| crystal | symmetry | functional | ΔE_hull [meV atom⁻¹] | atomization energy per atom [eV atom⁻¹] | crystallographic density Dx [g/cc] | formation energy per atom including spin-orbit coupling [eV atom⁻¹] |
|---|---|---|---|---|---|---|
| Rb2InNpO6 | Fm-3m | r2SCAN meta-GGA | 62 | 4.83 | 6.85 | -2.335 |